Calculated properties

Formula, Symmetry, System, Theory, Remark, Result
Hf8Pd3Cu, P4/mmm, -, DFT-r2SCAN, -, formation energy -0.42 eV per atom
TiSi₂C₃, P3m1, -, TASK, doubtful, electron effective mass 1.06 electron masses
Mg₄V₂O₉, P3̄c1, calculated at 300 K, DFT-r2SCAN, -, median free path (heat carriers) 29 nm; median speed (heat carriers) 4.7 km/s; median lifetime (heat carriers) 4.7 ps
LuScB₂O₆, R3̄, -, DFT-r2SCAN, -, lowest optical phonon at the zone centre (negative if imaginary) 131.1 cm⁻¹; mean electronic relative permittivity 3.438; long-wavelength refractive index (mean over directions) 1.854; birefringence (extraordinary less ordinary index) -0.084
AgMgPt₂O₆, Cmmm, -, DFT-r2SCAN, -, largest spin moment within a sphere 0.38 μB
Ag₂MgBr₄, I4̄2m, -, r2SCAN+rVV10, -, field gradient Vzz (Ag) -2.10 ×10²¹ V/m²; field gradient's asymmetry (Ag) 0.00; field gradient Vzz (Mg) 0.50 ×10²¹ V/m²; field gradient's asymmetry (Mg) 0.00; quadrupole coupling size (Mg) 2.42 MHz; highest NQR line (Mg) 0.726 MHz
V6Ga2Al, P-1, -, DFT-r2SCAN, -, field gradient Vzz (Ga) -6.10 ×10²¹ V/m²; field gradient's asymmetry (Ga) 0.62; quadrupole coupling size (Ga) 25.2 MHz; highest NQR line (Ga) 13.4 MHz; field gradient Vzz (Al) -1.71 ×10²¹ V/m²; field gradient's asymmetry (Al) 0.92
LaGaBi₂, P6/mmm, -, r2SCAN+rVV10, -, resistivity times mean free path along worst axis 50.6 ×10⁻¹⁶ Ω m²
zincospiroffite (Zn₂Te₃O₈), -, Li substituting for Zn, DFT-HSE06, -, transition level above valence band (+1/-1) 1.06 eV; transition level below conduction band (+1/-1) 3.69 eV
Ag₂CdSnS₄, Pm, -, r2SCAN with spin–orbit coupling, "The undoped crystal's own electrons and holes change the coefficient by 10 μV/K or more up to 10²⁰ per cm³ at 300 K, up to 10²⁰ at 600 K and up to 10²⁰ at 900 K, and the second set's often at heavier doping and lower temperature too. Those values, of which some even have their sign reversed, hang on the gap, and on giving electrons and holes the same relaxation time. r2SCAN can close a real gap. HSE06 gives these bands a gap of 0.41 eV", undoped Seebeck coefficient with scattering by density of states (300 K) -76 μV/K; undoped Seebeck coefficient with scattering by density of states (600 K) -60 μV/K; undoped Seebeck coefficient with scattering by density of states (900 K) -52 μV/K
TiNi₄Ga₃, P4/mmm, -, DFT-r2SCAN, -, plasma frequency 4.69 eV; rms Fermi velocity 4.36 ×10⁵ m/s; resistivity times mean free path 9.93 ×10⁻¹⁶ Ω m²; lowest plasma frequency 4.52 eV; highest plasma frequency 4.78 eV; resistivity times mean free path along best axis 9.87 ×10⁻¹⁶ Ω m²
La₃MgN, Pmmm, -, r2SCAN+rVV10, -, formation energy -0.67 eV per atom